r²SCAN+rVV10 predicts that a CdCl2/ZrSeS van der Waals heterostructure has an interface binding energy of 10.7 meV/Å², an interlayer spacing of 3.34 Å and an interface dipole energy of -0.0582 eV. r²SCAN+rVV10 predicts that Co(0001) on top of PtSi(111) has an interfacial separation of 1.81 Å. r²SCAN+rVV10 with HSE06 band edges predicts that substitutional O on the S site (OS) in Ta2Sb2S7 (No. 44) (4d position, fractional coordinates 0, 0.11, 0.85, optimal growth conditions for forming this defect) has a defect formation energy E^f for a mid-gap Fermi level of 0.85 eV. AM05 gives FeCd3Se4 (No. 111) a magnetic moment per atom of 0.00 μB/atom. r2SCAN predicts that Sr10Pd (No. 12) has an electronic density of states at the Fermi level N(EF) of 0.58 per eV per atom. PBEsol gives MnFeCo3Ni3 (No. 99) a magnetic moment per atom of 1.35 μB/atom. r2SCAN predicts that Pd8In2As (Immm) has a calculated E_gap of 0.00 eV. r2SCAN gives KTl2NpF8 (No. 119) an absolute local spin moment on Np including SOC of 1.71 μB and a total spin magnetization with SOC of 1.88 μB per formula unit. r2SCAN predicts that Ti3Co2In (No. 123) has a shear elastic modulus of 71.3 GPa, a Young modulus of 181 GPa, a Poisson's ratio ν of 0.27, a density of 6.83 g/cm3, a B of 130 GPa and a universal anisotropy factor AU of 0.25. r²SCAN+U gives Fe3O2(PO4)2 (No. 14) (T = 600 K) a frequency at which the normalised accumulated lattice thermal conductivity reaches 50% of 62 cm^-1 and a frequency at which the normalised accumulated lattice thermal conductivity reaches 90% of 278 cm^-1. r2SCAN gives the a-ZrO2/crystalline CrNi interface (remark: a learned potential made the glass) a work function Φ of the detached electrode of 4.660 eV and an unrelaxed work of separation of 2.951 J/m2. r²SCAN+U gives Bi2NiPtO6 (No. 146) a vibrational Helmholtz energy A_vib at 50 K of 56 meV atom⁻¹, a vibrational Helmholtz energy A_vib at 100 K of 54 meV atom⁻¹, a vibrational Helmholtz energy A_vib at 200 K of 42 meV atom⁻¹, a vibrational Helmholtz energy A_vib at 298 K of 21 meV atom⁻¹, a vibrational Helmholtz energy A_vib at 600 K of -79 meV atom⁻¹ and a vibrational Helmholtz energy A_vib at 1000 K of -269 meV atom⁻¹. HSE06 gives the Li–Mg complex (LiZn–MgZn) in IGZO (No. 10) (ordered alloy) a binding energy Eb (Li_Zn^{+1} + Mg_Zn^{0} → (Li_Zn–Mg_Zn)^{+1}, positive means attraction) of 0.11 eV, a binding energy Eb (Li_Zn^{0} + Mg_Zn^{0} → (Li_Zn–Mg_Zn)^{0}, positive means attraction) of 0.02 eV and a binding energy Eb (Li_Zn^{-1} + Mg_Zn^{0} → (Li_Zn–Mg_Zn)^{-1}, positive means attraction) of 0.03 eV. r2SCAN gives Cs2Te3 (Cmc21) a magnetic moment per atom of 0.00 μB/atom. r2SCAN gives Cs2CdH4 (No. 62) a ΔHf of -0.26 eV per atom. r2SCAN predicts that Ni2CuGa (No. 59) has a mean Bader charge on nickel atoms of -0.18 e, a mean Bader charge on copper atoms of 0.00 e and a mean Bader charge on gallium atoms of 0.37 e. r2SCAN predicts that CsGaTe2 (I-42d) has a calculated direct band gap of 1.67 eV and a calculated E_gap with SO coupling of 1.54 eV. HSE06 with spin–orbit coupling predicts that holes in TaO(AsO4) (No. 85) has a Seebeck coefficient at 900 K and a carrier concentration of 1e+18 cm⁻³ of 888 μV K⁻¹, a Seebeck coefficient at 900 K and a carrier concentration of 1e+19 cm⁻³ of 690 μV K⁻¹, a Seebeck coefficient at 900 K and a carrier concentration of 1e+20 cm⁻³ of 491 μV K⁻¹ and a Seebeck coefficient at 900 K and a carrier concentration of 1e+21 cm⁻³ of 293 μV K⁻¹. optB88-vdW predicts that beta-cristobalite silicon dioxide (No. 122) has a direction-averaged hole mass mh (harmonic mean) of 2.720 m_e. r2SCAN predicts that the (0001) surface of Pr5Co19B6 (P6/mmm) has a surface energy of 1.88 J/m2. r2SCAN predicts that Ti6Zn2CN (No. 225) has a lightness (L*) of 79, a colour parameter a* of -4, a CIE 1976 b* coordinate of 2 and a chroma C* of 4. r2SCAN gives BaZnAlGe2 (I-4m2) an interband imaginary permittivity ε″ at 3 eV of 24 and an interband imaginary permittivity ε″ at 5 eV of 8.3. r²SCAN with spin–orbit coupling gives electrons in ordered MoSe1.5S0.5 (No. 187) (remark: The undoped crystal's own electrons and holes change the coefficient by 10 μV/K or more up to 10¹⁸ per cm³ at 600 K and up to 10¹⁹ at 900 K, and the second set's often at heavier doping and lower temperature too. Those values hang on the gap, and on giving electrons and holes the same relaxation time. r2SCAN usually makes a gap too narrow) a Seebeck coefficient at 300 K and a carrier concentration of 1e+18 cm⁻³ of -469 μV K⁻¹, a Seebeck coefficient at 300 K and a carrier concentration of 1e+19 cm⁻³ of -271 μV K⁻¹ and a Seebeck coefficient at 300 K and a carrier concentration of 1e+20 cm⁻³ of -86 μV K⁻¹. r2SCAN gives Mg2Ir3P (No. 166) an unscreened Drude plasma frequency ħω_p of 3.39 eV, a smallest principal Drude plasma energy ħω_p of 2.83 eV, a lowest-energy plasmon of 21.57 eV, a localized surface plasmon resonance quality factor −ε1/ε2 at 633 nm of 0.13, a solar absorptivity of the opaque material of 39 % and a VLT (10 nm film) of 19 %. r²SCAN+rVV10 gives HfO2–Y2O3–Al2O3–La2O3 glass (47.3 mol% HfO2, 19.8 mol% Y2O3, 18.3 mol% Al2O3, 14.5 mol% La2O3) (remark: a learned potential made the glass) a density of 6.379 g/cm3, a Young modulus of 118.406 GPa, an average number of nearest neighbors per cation of 5.991, an average bond length d_avg of 2.191 Å and an energy of formation of -3.663 eV per atom. r2SCAN gives potassium hydroxide (No. 63) a ΔHf of -1.42 eV per atom. Experiment gives KOH (P21/m) a formation enthalpy of -425.85 kJ/mol (298 K). r2SCAN predicts that L12 Pd3Pt (No. 221) has a Curie temperature (Tc) of 228 K, a MFA critical temperature Tc of 278 K, a Curie–Weiss temperature of 278 K and an energy span of the magnon dispersion of 636 meV. r2SCAN predicts that Ca2Rh2Bi (No. 15) has an ε1 at 633 nm of 0.72 and an imaginary part of the relative permittivity at 633 nm of 15. HSE06 gives PrDyYb2S6 (No. 11) (remark: 4f moments left out) a magnitude of the largest Yb magnetic moment within atomic spheres of 0.97 μB. r2SCAN predicts that La3FeAl3Si2 (No. 189) has a minimum Fe–Al interatomic distance of 2.73 Å, a minimum Al–Si interatomic distance of 2.89 Å and a minimum La–Fe interatomic distance of 2.94 Å. r²SCAN with HSE06's shift gives amorphous Ta50Hf22Ti18Y10 oxide (remark: a learned potential made the glass) a calculated Tauc gap energy ET of 4.37 eV and an index of refraction (n) for 633 nm light of 2.130. PBEsol gives Li2CdSiS2Se2 (Cc) (+1.5% biaxial strain in the (001) plane) a CBM effective mass of 0.22 m_e.